Calculated properties

| Crystal | Symmetry | Theory | Remark | Energy of formation [eV per atom] |
|---|---|---|---|---|
| ThCdTl$_2$Se$_4$ | P2/m, monoclinic | DFT (r2SCAN) | - | -1.11 |
| NiK$_2$As$_2$ | Cmcm, orthorhombic | DFT-PBE | - | -0.30 |
| ScInN2 | P-4m2 | optB88-vdW | doubtful: it includes the strain energy of another functional's geometry | -0.92 |
| OsErSi | P4/nmm, tetragonal | DFT (r2SCAN) | - | -0.74 |